DFT results

AlPt$_{2}$Ti in Fm-3m, cubic
functional: TM
conventional cell volume: 240.6 Å³
number of atoms in the cell: 16

AlPt$_{3}$Zr$_{2}$ in R-3m, rhombohedral
functional: HSE06 hybrid DFT
conventional cell volume (hexagonal axes): 305.0 Å³
number of atoms in the cell: 18

MnAsS in Pnma, orthorhombic
functional: DFT (PBE)
remark: not the ground state
conventional cell volume (12 atoms): 251.3 Å³

Cs2CdGe3S8 in P212121
functional: B3LYP
conventional cell volume: 1908 Å³
number of formula units Z: 4
volume per atom: 34.08 Å³

Fe$_{2}$Ca$_{3}$O$_{5}$Cl$_{2}$ in I4/mmm, tetragonal
functional: r²SCAN+U
conventional cell volume: 346.8 Å³
number of formula units Z: 2
volume per atom: 14.45 Å³

C$_{16}$H$_{12}$N$_{8}$O$_{2}$ in P-1, triclinic
functional: r²SCAN+D3(BJ)
conventional cell volume (Z = 1): 361.9 Å³

PdPtRhTa in I-4m2, tetragonal
functional: HISS
conventional cell volume (8 atoms): 118.8 Å³
volume per atom: 14.86 Å³

Mg$_{6}$CaSr$_{2}$Sb$_{6}$ in P-31m, trigonal
functional: DFT (PBEsol)
conventional cell volume (Z = 1): 436.7 Å³
volume per atom: 29.11 Å³